At the r2SCAN level, Ca2AgCuF8 (space group P-1) (at 300 K) shows a κ_lat of 2.9 W/m·K, a lattice thermal conductivity without isotope scattering of 2.9 W/m·K, a phonon thermal conductivity κph in grains of size 100 nm of 2.3 W/m·K, a phonon thermal diffusivity Dph of 1.1 mm²/s, an isochoric heat capacity per unit volume of 2.72 MJ/(m³ K) and an anharmonic linewidth/frequency (heat-capacity-weighted, %) of 4.7.